Computed values

the W3Al–a-HfSiO4 interface was studied in DFT (r2SCAN) (remark: a learned potential made the glass; this method failed a lab check: effective work function on HfO₂), where its Φ_m,eff equals 3.978 eV.